Simulation summary

Calculations on MnFe7B8 (space group #8) with GGA-PBEsol yield a conventional cell volume of 248.9 Å³ and a number of atoms in the cell of 32. With HSE12s, we obtain for Fe2Ni2In (space group #166) (remark: doubtful) a conventional cell volume (hexagonal axes, Z = 3) of 212.2 Å³. Calculations on PtPbF6 (space group R-3) with PET-MAD-S 1.6 (machine-learned potential) yield a conventional cell volume (hexagonal axes) of 377.8 Å³ and a number of formula units Z of 3. With GGA-PBEsol, we obtain for Al2Ga2STe5 (space group P1) a conventional cell volume of 293.1 Å³, a number of formula units Z of 1 and a volume per atom of 29.31 Å³. Calculations on Ag2PbGeCl6 (space group R3) with HSE yield a conventional cell volume (hexagonal axes, 30 atoms) of 880.3 Å³ and a volume per atom of 29.34 Å³. Calculations on Cu3In2Sn (space group #38) with r²SCAN yield a conventional cell volume of 219.0 Å³, a number of atoms in the cell of 12 and a volume per atom of 18.25 Å³. Calculations on W2MoVO8 (space group #35) with GGA-PBEsol yield a conventional cell volume of 254.9 Å³ and a number of formula units Z of 2. Calculations on ErCoGe (space group #62) with GGA-PBE yield a conventional cell volume of 205.6 Å³, a number of atoms in the cell of 12 and a volume per atom of 17.13 Å³. With GGA-PBEsol, we obtain for TlSbTeO6 (space group #149) a conventional cell volume (Z = 1) of 149.2 Å³ and a volume per atom of 16.58 Å³. Calculations on Rb4OBrI (space group I4mm) with r²SCAN yield a conventional cell volume (Z = 2) of 538.5 Å³. Calculations on SrScTe3 (space group #12) with GGA-PBEsol yield a conventional cell volume (20 atoms) of 702.6 Å³. With GGA-PBE, we obtain for Ta3Ni (space group #221) a conventional cell volume of 66.45 Å³ and a number of atoms in the cell of 4. Calculations on ZrTiGe2Si2 (space group #22) with GGA-PBEsol yield a conventional cell volume of 380.6 Å³ and a number of formula units Z of 4. Calculations on Cr5Rh6Ir (space group #71) with r²SCAN yield a conventional cell volume (Z = 2) of 326.4 Å³. With PBE+U, we obtain for GdLuO3 (space group Pnma) a conventional cell volume (20 atoms) of 278.0 Å³. With HSE06+D3, we obtain for CdIn2Te2Se2 (space group #5) a conventional cell volume of 429.0 Å³ and a number of formula units Z of 2. With r²SCAN, we obtain for CuS (space group C2/c) a conventional cell volume (8 atoms) of 129.6 Å³. Calculations on Ba2LaNbO6 (space group #225) with BLYP yield a conventional cell volume of 694.0 Å³ and a number of formula units Z of 4. With r2SCAN+U, we obtain for Sr10Mg2Fe3Mo5O30 (space group #2) a conventional cell volume (Z = 1) of 617.0 Å³. With SevenNet-0 (machine-learned potential), we obtain for CsRb2PF6 (space group #146) a conventional cell volume (hexagonal axes) of 643.6 Å³ and a number of atoms in the cell of 30. With EAM (force field), we obtain for FeNi2Pt (space group #123) a conventional cell volume (Z = 1) of 46.36 Å³. Calculations on GeSb2O5 (space group #36) with r²SCAN yield a conventional cell volume (Z = 4) of 459.5 Å³. With GGA-PBEsol, we obtain for Ir4CuNi3 (space group #25) a conventional cell volume of 100.4 Å³ and a number of formula units Z of 1. Calculations on β-NiZn (space group Pm-3m) with GGA-PBE yield a conventional cell volume of 24.07 Å³, a number of atoms in the cell of 2 and a volume per atom of 12.03 Å³.